At the r²SCANh level, Ag2PS3 (space group C2/m) shows a heat of formation of -0.25 eV atom⁻¹.